At the DFT-PBEsol level, orthorhombic Cd3S2Te [Imm2, No. 44] shows a volume of the unit cell of 330.3 Å³ and a number of atoms in the cell of 12.